First-principles data

crystal & symmetry & functional & result \\
\hline
MnAuGa & Immm, orthorhombic & r2SCAN meta-GGA & mean Bader effective charge QB of Mn 0.84 e; mean Bader effective charge QB of Au -1.04 e; mean Bader effective charge QB of Ga 0.20 e \\
Ca2AuZnN & P21/m, monoclinic & r2SCAN meta-GGA & mean Bader effective charge QB of Ca 1.40 e; mean Bader effective charge QB of Au -1.27 e; mean Bader effective charge QB of Zn 0.30 e; mean Bader effective charge QB of N -1.84 e \\
MgGa12Al6 & R-3, rhombohedral & r2SCAN meta-GGA & mean Bader effective charge QB of Mg 1.56 e; mean Bader effective charge QB of Ga -0.41 e; mean Bader effective charge QB of Al 0.55 e \\
La2NbN3 & C2/c, monoclinic & r2SCAN meta-GGA & mean Bader effective charge QB of La 1.71 e; mean Bader effective charge QB of Nb 1.67 e; mean Bader effective charge QB of N -1.70 e \\
BaAu5 & P6/mmm, hexagonal & r2SCAN meta-GGA & mean Bader effective charge QB of Ba 1.42 e; mean Bader effective charge QB of Au -0.28 e \\
CsLi2I3 & Cmcm, orthorhombic & r2SCAN+rVV10 & mean Bader effective charge QB of Cs 0.85 e; mean Bader effective charge QB of Li 0.88 e; mean Bader effective charge QB of I -0.87 e \\
WRu3 & P-6m2 & r2SCAN meta-GGA & mean Bader effective charge QB of W 0.46 e; mean Bader effective charge QB of Ru -0.15 e \\
La6Al2C & Fm-3m, cubic & r2SCAN meta-GGA & mean Bader effective charge QB of La 0.93 e; mean Bader effective charge QB of Al -1.76 e; mean Bader effective charge QB of C -1.93 e \\
CaPtF6 (calcium hexafluoroplatinate) & C2/m, monoclinic & r2SCAN meta-GGA & mean Bader effective charge QB of Ca 1.73 e; mean Bader effective charge QB of Pt 2.09 e; mean Bader effective charge QB of F -0.64 e \\
Ba2ZnTcO6 & Fm-3m, cubic & r2SCAN meta-GGA & mean Bader effective charge QB of Ba 1.60 e; mean Bader effective charge QB of Zn 1.40 e; mean Bader effective charge QB of Tc 2.48 e; mean Bader effective charge QB of O -1.18 e \\
KC2O2N5 & P-1 & r2SCAN meta-GGA & mean Bader effective charge QB of K 0.89 e; mean Bader effective charge QB of C 0.80 e; mean Bader effective charge QB of O -0.54 e; mean Bader effective charge QB of N -0.28 e \\
Ca4Cu5O10 & Cmme, orthorhombic & r2SCAN meta-GGA & mean Bader effective charge QB of Ca 1.59 e; mean Bader effective charge QB of Cu 1.14 e; mean Bader effective charge QB of O -1.20 e \\
KMnTiS3 & P-1, triclinic & r2SCAN meta-GGA & mean Bader effective charge QB of K 0.84 e; mean Bader effective charge QB of Mn 1.07 e; mean Bader effective charge QB of Ti 1.70 e; mean Bader effective charge QB of S -1.20 e \\
Sc3CSe2 & C2/m, monoclinic & r2SCAN meta-GGA & mean Bader effective charge QB of Sc 1.69 e; mean Bader effective charge QB of C -2.27 e; mean Bader effective charge QB of Se -1.40 e \\
Na3VSi4O11·H2O & P-1, triclinic & r2SCAN+U & mean Bader effective charge QB of Na 0.90 e; mean Bader effective charge QB of V 2.03 e; mean Bader effective charge QB of H 0.62 e; mean Bader effective charge QB of Si 3.33 e; mean Bader effective charge QB of O -1.61 e \\
La3GaN & Pm-3m, cubic & r2SCAN+rVV10 & mean Bader effective charge QB of La 1.25 e; mean Bader effective charge QB of Ga -1.89 e; mean Bader effective charge QB of N -1.86 e \\
Ce2Zn6Ge3 & P-62m & r2SCAN meta-GGA & mean Bader effective charge QB of Ce 1.42 e; mean Bader effective charge QB of Zn 0.03 e; mean Bader effective charge QB of Ge -1.00 e \\
C28H28CdCl2N8 & P-1 & r2SCAN+rVV10 & mean Bader effective charge QB of Cd 1.29 e; mean Bader effective charge QB of C 0.29 e; mean Bader effective charge QB of N -1.31 e; mean Bader effective charge QB of H 0.09 e; mean Bader effective charge QB of Cl -0.75 e \\
CsNa2Li4B7O14 & P-1 & r2SCAN meta-GGA & mean Bader effective charge QB of Cs 0.90 e; mean Bader effective charge QB of Na 0.89 e; mean Bader effective charge QB of Li 0.90 e; mean Bader effective charge QB of B 2.42 e; mean Bader effective charge QB of O -1.66 e \\
FrAmBr6 & R-3m, rhombohedral & r2SCAN+rVV10 & mean Bader effective charge QB of Fr 0.87 e; mean Bader effective charge QB of Am 1.90 e; mean Bader effective charge QB of Br -0.46 e \\
Ga3Te3I & Pnma, orthorhombic & r2SCAN+rVV10 & mean Bader effective charge QB of Ga 0.58 e; mean Bader effective charge QB of Te -0.43 e; mean Bader effective charge QB of I -0.44 e \\
Ta5Al3 & C2/m & r2SCAN meta-GGA & mean Bader effective charge QB of Ta 0.08 e \\
Li2MnP4O12 & Pnma, orthorhombic & r2SCAN+U & mean Bader effective charge QB of Li 0.92 e; mean Bader effective charge QB of Mn 1.65 e; mean Bader effective charge QB of P 3.88 e; mean Bader effective charge QB of O -1.59 e \\
BaCaPt10 & Pmmm & r2SCAN meta-GGA & mean Bader effective charge QB of Ba 1.36 e; mean Bader effective charge QB of Ca 1.51 e; mean Bader effective charge QB of Pt -0.29 e \\